Simulation summary

With r2SCAN, we obtain for MgScY$_{2}$ [No. 65] a bulk resistivity times mean free path along the axis where the product is largest of 28.2 ×10⁻¹⁶ Ω m².
Calculations on IrSbP [P21/c] with the study of doping limits (r2SCAN+rVV10, against HSE06's band edges) yield a p-type doping limit relative to the valence band maximum of -0.96 eV and an n-type doping limit below the conduction band minimum of -0.60 eV.
With r2SCAN, we obtain for K$_{3}$Hg$_{3}$S$_{2}$O$_{6}$Br$_{5}$ [No. 62] a volume of 23.4 Å³ per atom.
With r2SCAN, we obtain for an antimony substitutional on phosphorus (SbP) in ximengite (BiPO$_{4}$) (site fraction 1/6) a substitution energy E$_{sub}$ of 5.31 eV.
With r2SCAN+rVV10 and r2SCAN, we obtain for ZnCd$_{2}$Se$_{3}$ [No. 44] a vibrational frequency with the highest IR intensity of 173 cm^-1, a highest infrared intensity among the vibrational modes of 259 km/mol, a ΣI_IR of 983 km/mol and a maximum polar LO phonon wavenumber of 233 cm^-1.
Calculations on Hg$_{2}$Au$_{3}$ [No. 139] with mBEEF (remark: doubtful: it includes the strain energy of another functional's geometry) yield a ΔE$_{f}$ of 0.13 eV atom⁻¹.
With r2SCAN, we obtain for IrRhNiFe [No. 25] a C44 of 172 GPa, a C55 of 106 GPa and a C66 of 176 GPa.
With r2SCAN+rVV10, we obtain for CrSeS [No. 11] a mean Bader charge on chromium atoms of 1.29 e, a mean Bader charge on selenium atoms of -0.54 e and a mean Bader charge on sulfur atoms of -0.75 e.
Calculations on an oxygen-site vacancy (VO) in alpha-TeO$_{2}$ [No. 92] with HSE06 (remark: further charges may be stable) yield a (0/2+) transition level above the valence band of 1.91 eV and a (0/2+) transition level below the conduction band of 2.25 eV.
With Boltzmann equation in r2SCAN, we obtain for TlTiO$_{5}$As [No. 33] (temperature: 300) a r2SCAN average phonon linewidth-to-frequency ratio at 300 K of 3.9 % and a proportion of the phonon thermal conductivity due to interband tunnelling at 300 K in r2SCAN of 65 %.
Calculations on C$_{26}$H$_{30}$Cu$_{2}$N$_{4}$O$_{10}$ [No. 2] with r2SCAN+rVV10 yield a C44 of 9.4 GPa, a C55 of 6.8 GPa, a C66 of 16.7 GPa, a C14 of 4.4 GPa, a C15 of -8.0 GPa and a C16 of -13.8 GPa.
Calculations on YAsO$_{2}$F$_{2}$ [No. 115] with PBEsol yield a directionally averaged hole effective mass (harmonic mean) of 1.135 m_0 and a median optical transition energy of 6.162 eV.
With DD-RSH-CAM, we obtain for a silver-on-gallium antisite (AgGa) in GaAg$_{2}$BO$_{4}$ [No. 82] (remark: further charges may be stable) an acceptor ionization energy (1-/0) of 1.84 eV, a (1-/0) acceptor level below the conduction band of 1.37 eV, a (2-/1-) double acceptor level above the valence band of 2.69 eV and a (2-/1-) double acceptor level below the conduction band of 0.52 eV.
With PBEsol, we obtain for SnZnAu2Se3S [Cm, No. 8] (remark: without LO-TO splitting) an ω$_{max}$(Γ) of 301 cm^-1.
Calculations on RhFeMnSi [No. 216] with r2SCAN yield a nearest-neighbour Fe–Si distance of 2.51 angstrom, a nearest-neighbour Mn–Fe distance of 2.51 angstrom and a nearest-neighbour Rh–Si distance of 2.51 angstrom.
Calculations on smithsonite (ZnCO$_{3}$) with optB88-vdW yield a calculated E$_{g}$^dir of 4.64 eV.